[SevenNet-l3i5 (machine-learned potential)] Tl₃Sb₂AsTe₆ [No. 12]: shear modulus (Hill average) = 11.87 GPa, Young's modulus (Hill average) = 31.25 GPa, highest zone-centre vibration of the computed cell = 135.8 cm⁻¹, energy of mixing from TlAsTe2 and TlSbTe2 in the R-3m structure = 6.077 meV/atom, Poisson's ratio (Hill average) = 0.317, longitudinal speed of sound in a polycrystal = 2.522 km/s
[r2SCAN+U] FrFe₂Cl₇ [No. 41]: volume = 31.5 Å³/atom
[DFT-r2SCAN] Mg3Zn3Mn2Mo7ON14 [P3m1]: bulk modulus = 261 GPa
[DFT-r2SCAN] Pd₂CuGe [No. 63]: formation energy = -0.32 eV/atom
[DFT-r2SCAN] Pd3Ag2Zn [Cmmm]: elastic constant (C11) = 219 GPa, elastic constant (C12) = 71.3 GPa, elastic constant (C13) = 137 GPa, elastic constant (C22) = 220 GPa, elastic constant (C23) = 135 GPa, elastic constant (C33) = 153 GPa
[G0W0@r2SCAN] cubic Rb₂TeI₆, using the r2SCAN-rVV10 relaxed structure: calculated least direct gap = 2.69 eV
[DFT-r2SCAN] Ca2ScVO6 [P21/c], at 300 K: lattice thermal conductivity = 3.2 W/(m K), isotopically pure lattice thermal conductivity = 3.2 W/(m K), lattice thermal conductivity in 100 nm grains = 3.0 W/(m K), lattice thermal diffusivity = 1.1 mm²/s, isochoric heat capacity = 2.86 MJ/(m³ K), heat capacity weighted anharmonic linewidth percent of frequency = 4.8
[DFT-PBEsol] IrBiSe [P213]: mean electron effective mass = 0.29 m_e